TlCuPaS3 [Cmcm, #63] | r²SCAN | conduction-band effective mass along a 4.2 m_0 | me* along b 5.5 m_0 | electron effective mass along c 13 m_0